First-principles data

crystal	symmetry	functional	calculated smallest direct gap including spin–orbit coupling (SOC) [eV]
tetragonal BiF5 (bismuth pentafluoride)	I4/m, tetragonal	r2SCAN+rVV10	3.05